First-principles data

We ran r2SCAN on C15 LaRh2 and found that its bulk elastic modulus is 146 GPa.
We ran r2SCAN on Pb substituting for Al in BaMgPdAl (R3m) (1 in 8) and found that its density of electronic states g(E) within roughly 0.4 eV on either side of the Fermi level is 0.652 states/eV per atom.
When monoclinic HfVSi2O7 (C2) is calculated with r²SCAN+U, the G-modulus is 77.5 GPa, the modulus of elasticity is 201 GPa, the Poisson's coefficient ν is 0.29, the mass density is 5.15 g cm⁻³, the bulk modulus is 161 GPa and the universal anisotropy index A^U is 0.73.
We ran HSE06 on Nb4O5 (P42/nmc) and found that its calculated band gap E_g is 0.87 eV.